In₃Ga₂P₅ (No. 119) was studied in GFN1-xTB (tight binding), where its unit cell volume (20 atoms) equals 491.4 Å³.
Within PET-OMat-S+D3(BJ) (machine-learned potential), TiO2 (P3221) is found to have a unit cell volume of 179.4 Å³, a number of atoms in the cell of 9 and a volume per atom of 19.94 Å³.
HfSnSe₄ (No. 65) was studied in PBEsol, where its unit cell volume equals 315.1 Å³ and its number of formula units Z equals 2.
Within r2SCAN, Rb₂Li₂CeO₄ (No. 12) is found to have a unit cell volume (Z = 2) of 275.0 Å³ and a volume per atom of 15.28 Å³.